With HSE06, we obtain for MgB<sub>2</sub>O<sub>4</sub> [I4/m] a volume of the unit cell (14 atoms) of 135.4 Å³. Calculations on MoTc<sub>3</sub>Al<sub>2</sub>B<sub>4</sub> [Amm2] with r2SCAN yield a volume of the conventional unit cell of 211.6 Å³ and a number of atoms in the cell of 20.